Computed values

HSE06 fit to orders gives spinel CoCr2O4 [Fd-3m] (transition: Curie) a θ_CW (HSE06, fit to magnetic configurations) of -288 K. In experiments on CoCr2O4 (Fd-3m), the Curie-Weiss temperature is -650 K (spinel).